Calculated properties

## Ga$_{0.29}$Ge$_{0.29}$In$_{0.29}$Zn$_{0.13}$O$_{1.58}$ glass
r2SCAN+rVV10 results
remark: a learned potential made the glass; this method failed its lab check; its conductivities tend to be low
Allen-Feldman thermal conductivity at 300 K: 0.706 W/(m K)
thermal diffusivity at 300 K: 0.291 mm²/s

## Ti$_{0.33}$Pb$_{0.28}$Nb$_{0.2}$Si$_{0.19}$O$_{1.82}$ glass
r2SCAN+rVV10 results
remark: a learned potential made the glass; the cells have voids; this method failed its lab check; its conductivities tend to be low
Allen-Feldman thermal conductivity at 300 K: 0.634 W/(m K)
thermal diffusivity at 300 K: 0.311 mm²/s

## Sb$_{0.16}$Te$_{0.34}$Se$_{0.5}$ glass
r2SCAN+rVV10 results
remark: a learned potential made the glass; this method failed its lab check; its conductivities tend to be low
Allen-Feldman thermal conductivity at 300 K: 0.144 W/(m K)
thermal diffusivity at 300 K: 0.116 mm²/s

## Sb–Se glass (25 at.% Sb and 75 at.% Se)
r2SCAN+rVV10 results
remark: this method failed its lab check; its conductivities tend to be low
Allen-Feldman thermal conductivity at 300 K: 0.151 W/(m K)
thermal diffusivity at 300 K: 0.114 mm²/s